Calculated properties

r2SCAN predicts that YRh4Sn in F-43m has a cell volume (Z = 4) of 408.0 Å³ and a volume per atom of 17.00 Å³.